Ca8 Cu2 Ni1 [C2/m, monoclinic] was studied in r²SCAN+rVV10, where its field gradient Vzz (Ni) equals -1.10 ×10²¹ V/m², its field gradient's asymmetry (Ni) equals 0.17, its quadrupole coupling size (Ni) equals 4.31 MHz, its highest NQR line (Ni) equals 2.17 MHz, its field gradient Vzz (Cu) equals 2.27 ×10²¹ V/m² and its field gradient's asymmetry (Cu) equals 1. Within r2SCAN, O1 Ti2 [Cmcm, orthorhombic] is found to have a field gradient Vzz (O) of -0.76 ×10²¹ V/m², a field gradient's asymmetry (O) of 0.82, a quadrupole coupling size (O) of 0.470 MHz and a highest NQR line (O) of 0.128 MHz. Within r2SCAN, YAlGe [Cmcm] is found to have a field gradient Vzz (Y) of 1.07 ×10²¹ V/m², a field gradient's asymmetry (Y) of 0.23, a field gradient Vzz (Al) of -2.12 ×10²¹ V/m², a field gradient's asymmetry (Al) of 0.29, a quadrupole coupling size (Al) of 7.50 MHz and a highest NQR line (Al) of 2.22 MHz. Ba1 Ge1 O6 W1 [P-31c, trigonal] was studied in r2SCAN, where its field gradient Vzz (Ba) equals -8.70 ×10²¹ V/m², its field gradient's asymmetry (Ba) equals 0.00, its quadrupole coupling size (Ba) equals 49.6 MHz, its highest NQR line (Ba) equals 24.8 MHz, its field gradient Vzz (Ge) equals -1.39 ×10²¹ V/m² and its field gradient's asymmetry (Ge) equals 0.00. Bi5 S2 Se5 [C2/m, monoclinic] was studied in r²SCAN+rVV10, where its field gradient Vzz (S) equals 4.24 ×10²¹ V/m², its field gradient's asymmetry (S) equals 0.89, its quadrupole coupling size (S) equals 7.12 MHz and its highest NQR line (S) equals 4.01 MHz. F1 O1 Ru1 [P42/m, tetragonal] was studied in r2SCAN, where its field gradient Vzz (Ru) equals -9.03 ×10²¹ V/m², its field gradient's asymmetry (Ru) equals 0.31, its quadrupole coupling size (Ru) equals 100 MHz, its highest NQR line (Ru) equals 29.6 MHz, its field gradient Vzz (O) equals -7.23 ×10²¹ V/m² and its field gradient's asymmetry (O) equals 0.14. Within r2SCAN, Cu2 Ni1 Y1 [R3m, rhombohedral] is found to have a field gradient Vzz (Y) of -6.23 ×10²¹ V/m², a field gradient's asymmetry (Y) of 0.00, a field gradient Vzz (Ni) of 3.87 ×10²¹ V/m², a field gradient's asymmetry (Ni) of 0.00, a quadrupole coupling size (Ni) of 15.1 MHz and a highest NQR line (Ni) of 7.57 MHz. Within r2SCAN, SrFePdP [P4/nmm] is found to have a field gradient Vzz (P) of 0.63 ×10²¹ V/m² and a field gradient's asymmetry (P) of 0.13. Within r2SCAN, Al1 Ga2 Pt1 [Cmcm, orthorhombic] is found to have a field gradient Vzz (Ga) of -1.93 ×10²¹ V/m², a field gradient's asymmetry (Ga) of 0.77, a quadrupole coupling size (Ga) of 7.97 MHz, a highest NQR line (Ga) of 4.36 MHz, a field gradient Vzz (Al) of 4.52 ×10²¹ V/m² and a field gradient's asymmetry (Al) of 0.83. Within r2SCAN, RaCe2EuO6 [Pmc21] is found to have a field gradient Vzz (Ra) of -18.9 ×10²¹ V/m² and a field gradient's asymmetry (Ra) of 0.94. Ag6 Mg5 Y1 [P2/m, monoclinic] was studied in r2SCAN, where its field gradient Vzz (Y) equals 2.63 ×10²¹ V/m² and its field gradient's asymmetry (Y) equals 0.57. Within r²SCAN+U, F1 Fe1 O1 [P41212, tetragonal] is found to have a field gradient Vzz (F) of -7.79 ×10²¹ V/m² and a field gradient's asymmetry (F) of 0.21.